Simulation summary

r²SCAN+rVV10 gives F3OW (Immm) a volume of the unit cell of 121.5 Å³ and a number of atoms in the cell of 10.

DFT-r2SCAN gives Ag4Au2InNbTi2 (P4/mmm) a volume of the unit cell of 177.3 Å³ and a number of atoms in the cell of 10.

r²SCANh gives N3RbZr2 (P-3m1) a volume of the unit cell of 88.62 Å³ and a number of formula units Z of 1.

BLYP predicts that Ba2HfP4Zr (P2/m) has a volume of the unit cell (8 atoms) of 210.2 Å³.

DFT-PBEsol gives C40 chromium disilicide a volume of the unit cell (9 atoms) of 104.3 Å³.

rev-vdW-DF2 gives Bi8TeSe3S2 (Pm) a volume of the unit cell of 427.5 Å³, a number of atoms in the cell of 14 and a volume per atom of 30.53 Å³.

DFT-r2SCAN predicts that BiNb3O9 (P21/m) has a volume of the unit cell of 334.4 Å³, a number of formula units Z of 2 and a volume per atom of 12.86 Å³.

DFT-PBE predicts that HfN3Nb2 (I4/mmm) has a volume of the unit cell of 134.1 Å³ and a number of atoms in the cell of 12.

DFT-PBE gives barium monosilicide (Cmcm) a volume of the unit cell (Z = 4) of 253.5 Å³ and a volume per atom of 31.69 Å³.

DFT-r2SCAN predicts that Y4Cu2In5 (P2/m) has a volume of the unit cell (11 atoms) of 263.1 Å³.

r²SCAN+D3(BJ) predicts that Br3Ge (R-3) has a volume of the unit cell (hexagonal axes, 24 atoms) of 834.9 Å³ and a volume per atom of 34.79 Å³.

PET-OMat-S (machine-learned potential) gives BiMg3 (Pm-3m) a volume of the unit cell of 99.12 Å³, a number of formula units Z of 1 and a volume per atom of 24.78 Å³.

DFT-r2SCAN gives MgRh2Sn2Y (C2/m) a volume of the unit cell of 241.0 Å³ and a number of atoms in the cell of 12.

DFT-r2SCAN gives IrZn (P-6m2) a volume of the unit cell of 27.70 Å³, a number of formula units Z of 1 and a volume per atom of 13.85 Å³.

DFT-PBE gives Mn2Fe3CoNi4 (P4mm) a volume of the unit cell of 111.1 Å³ and a number of formula units Z of 1.

DFT (LDA) predicts that KAgTe (P-6m2) has a volume of the unit cell (Z = 1) of 89.16 Å³.